{"formula": "In3Os", "sg": "P42/mnm", "xc": "HSE06 hybrid DFT", "Debye temperature (elastic) [K]": 297.6}
{"formula": "wurtzite MgTe", "sg": "P63mc", "xc": "DFT (PBEsol)", "Debye temperature (elastic) [K]": 178.7}
{"formula": "Pt3Au2Ga2", "sg": "R-3m", "xc": "r2SCAN meta-GGA", "Debye temperature (elastic) [K]": 167.4}
{"formula": "GeSi5", "sg": "Imm2", "xc": "PET-OMAD-S (machine-learned potential)", "Debye temperature (elastic) [K]": 496.7}
{"formula": "GaAg2Ba", "sg": "R-3m", "xc": "vdW-DF-C09", "Debye temperature (elastic) [K]": 198.6}
{"formula": "WTaC2", "sg": "Imm2", "xc": "r2SCAN meta-GGA", "Debye temperature (elastic) [K]": 560.6}
{"formula": "Y2Sr2O5", "sg": "C2/m", "xc": "DFT (PBEsol)", "Debye temperature (elastic) [K]": 427.1}
{"formula": "SnCdBr6", "sg": "R-3", "xc": "DFT (PBEsol)", "Debye temperature (elastic) [K]": 165.4}
{"formula": "Al5CoPdSr", "sg": "Imm2", "xc": "r2SCAN meta-GGA", "Debye temperature (elastic) [K]": 406.5}